Simulation summary

formula	space group	system	functional	E_ZPL (hole capture, initial charge -1) [eV]	lattice relaxation energy for hole capture by the -1 charge state [eV]	average vibrational quantum for hole capture by a center of charge -1 [meV]	lower bound on the HR factor for hole capture at charge -1	classical barrier for nonradiative hole capture in charge state -1 [eV]	PL band maximum ħω_max for radiative capture of a VBM hole in charge state -1 [eV]
AgPtO2	P2/m	missing O atom (v_O), site 2m at 0.27 0 0.37	r2SCAN with HSE06 band edges	1.02	0.25	34	7.3	0.60	0.77